1. Sm(NH2SO3)3·2H2O (P-1), (01-1) surface, ending in O (out of HO) over H, H (out of HO) and O: r2SCAN+rVV10 surface formation energy 0.39 J m-2
2. LaCo$_{2}$Zn (R3m, No. 160): r²SCAN lightness in the CIE L*a*b* color space 79, a* coordinate in CIELAB color space -1, CIELAB b* 1, C* (CIELAB color) 1
3. ordered Cs$_{0.4}$Rb$_{0.6}$Br (C2/m, No. 12), interstitial H atom ($\mathrm{H_{i}}$): r2SCAN+rVV10 with HSE06 band edges zero-phonon line for hole capture in charge state -1 2.95 eV, structural relaxation energy after a defect of charge -1 captures a hole 1.00 eV, average phonon energy for hole capture in charge state -1 13 meV, lower bound on the electron–phonon coupling strength (Huang–Rhys S) for hole capture at defect charge -1 77.6, classical barrier for nonradiative hole capture in charge state -1 0.96 eV, emission peak energy for radiative hole capture in charge state -1 1.96 eV
4. PbLa2F8 (C2/m): r²SCAN energy above the hull (EAH) 22 meV atom⁻¹, cohesive energy per atom 5.56 eV atom⁻¹, calculated density 6.65 g cm⁻³, spin-orbit-corrected formation energy per atom -3.918 eV atom⁻¹
5. Tl2V8O21 (C2/m): r2SCAN shifted to the HSE06 gap calculated offset of the absorption onset above the band gap 0.37 eV, energy at which direct absorption first reaches 10 per micrometre 3.03 eV, linear absorption coefficient (direct transitions, 589 nm) 0.00 per μm, η$_{max}$ of an ideal 0.5 μm thick solar cell (direct transitions only) 8.4 %
6. CaMgSb$_{2}$ (Pnma, No. 62): r²SCAN heat of formation -0.78 eV atom⁻¹
7. Sc$_{4}$Ni$_{2}$PtZn (R$\bar{3}$m, No. 166): r²SCAN intraband plasma frequency 3.59 eV, Fermi-surface rms average of v$_{F}$ 3.68 ×10⁵ m/s, interconnect figure of merit ρλ 15.3 ×10⁻¹⁶ Ω m², minimum plasma frequency 3.56 eV, largest principal plasma frequency 3.66 eV, resistivity × MFP along the best axis 15.2 ×10⁻¹⁶ Ω m²
8. ScNbO4 (F-43m), on the lattice of AlNbO4: HSE06 (remark: without LO-TO splitting) highest optical phonon frequency at Γ 1268 cm⁻¹
9. ordered CdTe$_{0.5}$S$_{0.5}$ (P3m1, No. 156): HSE06 calculated smallest direct gap 0.89 eV
10. HfTa2Mn3 (P4/mmm): r²SCAN calculated band gap with SOC 0.00 eV
11. α-MnS (Fm-3m): r2SCAN shifted to the HSE06 gap refractive index extrapolated to infinite wavelength 2.64, electronic dielectric constant 6.96, real refractive index (589 nm) 2.79, V-number 14, energy at which direct absorption first reaches 1 per micrometre 3.55 eV, calculated offset of the absorption onset above the band gap 0.68 eV [measured: refractive index = 2.7 (at 589 nm, 6-coordinate polymorph), electronic permittivity = 6.2 (α)]
12. MgNiIrSn (F$\bar{4}$3m, No. 216), 119Sn Mössbauer spectrum: r²SCAN Sn isomer shift δ (vs. CaSnO$_{3}$ or SnO$_{2}$) 1.13 mm/s, quadrupole splitting (QS) at the Sn site 0.00 mm/s
13. ordered Si$_{0.5}$Ge$_{0.125}$Sn$_{0.375}$ (Amm2, No. 38): PBEsol atomic volume 25.3 Å³/atom
14. Ti3O (P-31c), (0001) surface, ending in half a plane of O over 3 Ti: r²SCAN outward displacement of the outermost O atoms relative to the slab centre -0.27 Å
15. Se$_{2}$S (P1, No. 1), holes: r2SCAN + SOC (remark: The undoped crystal's own electrons and holes change the coefficient by 10 μV/K or more up to 10¹⁸ per cm³ at 900 K, and the second set's often at heavier doping and lower temperature too. Those values hang on the gap, and on giving electrons and holes the same relaxation time. r2SCAN usually makes a gap too narrow. HSE06 gives these bands a gap of 1.95 eV) 300 K Seebeck coefficient when doped to 1e+18 carriers per cubic centimeter 628 uV/K, 300 K Seebeck coefficient when doped to 1e+19 carriers per cubic centimeter 430 uV/K, 300 K Seebeck coefficient when doped to 1e+20 carriers per cubic centimeter 242 uV/K, 300 K Seebeck coefficient when doped to 1e+21 carriers per cubic centimeter 97 uV/K
16. CaMg$_{2}$Pd$_{2}$ (I4/mmm, No. 139): r²SCAN imaginary dielectric function ε$_{2}$ (interband only) at 3 eV 6.3, imaginary dielectric function ε$_{2}$ (interband only) at 5 eV 3.1
17. Ni$_{15}$CuAl$_{4}$ (P4/mmm, No. 123): r²SCAN μ_Cu 0.07 μB
18. ZnRh2O4 (Fd-3m): DD-RSH-CAM with spin-orbit coupling calculated difference between the lowest direct and fundamental band gaps (E$_{dir}$ − E$_{g}$) in DD-RSH-CAM 0.00 eV
19. lanthanum oxyfluoride (LaOF) (F$\bar{4}$3m, No. 216): optB88-vdW lowest ω$_{opt}$(Γ) (< 0 if imaginary) 249.8 cm⁻¹
20. CaVAs2O7 (P21/c): r2SCAN+U m$_{e}$* 15.00 m₀
21. 2H-LiNbS$_{2}$ (P6$_{3}$/mmc, No. 194), holes: HSE06 + SOC 300 K Seebeck coefficient when doped to 1e+18 carriers per cubic centimeter 411 uV/K, 300 K Seebeck coefficient when doped to 1e+19 carriers per cubic centimeter 217 uV/K, 300 K Seebeck coefficient when doped to 1e+20 carriers per cubic centimeter 71 uV/K
22. EuPb (P4/mmm, No. 123): r²SCAN N(E$_{F}$) including spin-orbit coupling 0.52 per eV per atom
23. ScVMn$_{4}$ (R3m, No. 160): r²SCAN net spin moment 0.65 μB/atom
24. Sn$_{3}$Mg$_{2}$Se$_{2}$Te$_{3}$ (Immm, No. 71): PET-MAD-S 1.6 (machine-learned potential) atomic volume 28.0 Å³/atom
25. Fe$_{2}$WAl (Fm$\bar{3}$m, No. 225): r²SCAN DOS at the Fermi level 0.36 per eV per atom
26. Nb$_{2}$Se (C2/m, No. 12): r²SCAN phonon cutoff energy 32 meV
27. Zn8Se7S (F-43m), S vacancy: r2SCAN with HSE06 band edges zero-phonon line energy E$_{ZPL}$ for capture of an electron by the defect with charge +1 1.50 eV, avg. phonon energy (e⁻ capture at q = +1) 10 meV, classical barrier for nonradiative electron capture in the +1 charge state 0.02 eV
28. Ti$_{3}$CoIr$_{2}$ (Cmmm, No. 65): r²SCAN DOS at the Fermi level 0.41 per eV per atom
29. Y2Ge (P-62m): r²SCAN (ρλ)_max (worst transport axis) 99.3 ×10⁻¹⁶ Ω m², transport spin polarisation 70 %
30. InGaSb$_{2}$(112) [zincblende (110)] covered by indium arsenide (110), fit 2: r2SCAN+rVV10 (remark: not checked against measurements) valence band offset (film relative to the substrate) -0.66 eV, conduction band offset (film relative to the substrate) -0.48 eV
31. Na$_{2}$CaP$_{2}$S$_{6}$·8H$_{2}$O (C2/c, No. 15), H vacancy (VH), at (0.14, 0.5, 0.8), Wyckoff 8f, μ$_{i}$ from equilibrium with the crystal's decomposition phases: r2SCAN+rVV10 with HSE06 band edges formation energy in the +1 charge state with the Fermi level at the valence band maximum 0.78 eV, formation energy in the 0 charge state with the Fermi level at the valence band maximum 2.60 eV, formation energy in the -1 charge state with the Fermi level at the valence band maximum 3.78 eV
32. Yb3PbO (Pm-3m): r²SCAN calculated band gap 0.00 eV